DFT results

With HSE06+D3(BJ), we obtain for monoclinic Y2GeBr2 (C2/m, no. 12) a unit cell volume of 277.0 Å³, a number of formula units Z of 2 and a volume per atom of 27.70 Å³.

Calculations on monoclinic TaVO5 (P2/m, no. 10) with DFT-PBEsol yield a unit-cell volume (Z = 2) of 173.0 Å³ and a volume per atom of 12.35 Å³.

Calculations on monoclinic vanadium dioxyfluoride (Cc, no. 9) with r2SCAN+rVV10 yield a unit cell volume (16 atoms) of 185.3 Å³.

Calculations on trigonal CsKPH (P3m1, no. 156) with DFT (LDA) (remark: doubtful: it relaxed to a cell whose proportions differ from the given one's by over 8%) yield a volume of the unit cell (4 atoms) of 109.6 Å³ and a volume per atom of 27.40 Å³.

With DFT-PBEsol, we obtain for cubic CoAuAl2 (Fm-3m, no. 225) a cell volume V of 216.9 Å³ and a number of atoms in the cell of 16.

Calculations on tetragonal Pt4CoNi (P4/nmm, no. 129) with DFT-PBEsol yield a unit-cell volume of 163.5 Å³, a number of formula units Z of 2 and a volume per atom of 13.63 Å³.

With r2SCAN+rVV10, we obtain for trigonal gallium(I) selenide (P-3m1, no. 164) a cell volume V (Z = 24) of 1647 Å³.

Calculations on tetragonal CrRuPd6 (P4/mmm, no. 123) with DFT-HSE06 (remark: doubtful) yield a unit-cell volume (Z = 1) of 119.7 Å³.

Calculations on triclinic TlGa4Al3I16 (P1, no. 1) with DFT-r2SCAN yield a cell volume of 1011 Å³, a number of formula units Z of 1 and a volume per atom of 42.14 Å³.

Calculations on tetragonal Zr3Ga2 (P4/mbm, no. 127) with DFT-r2SCAN yield a unit cell volume of 199.9 Å³ and a number of atoms in the cell of 10.

With DFT-PBE, we obtain for B2O2S (I41) a unit-cell volume (40 atoms) of 1438 Å³.

Calculations on hexagonal zirconium mononitride (P-62m, no. 189) with r2SCAN-L yield a cell volume V of 79.39 Å³ and a number of atoms in the cell of 6.